Q: What does r²SCAN+U and HSE06 give for TaGaMnO6 in P42nm, tetragonal?
A: The highest electromechanical coupling k² in the thickness-shear mode is 0.6 %, the largest effective e_31 of a substrate-clamped film is 0.49 C/m2 and the largest energy harvesting figure of merit e_31,f²/ε is 1.1 GPa.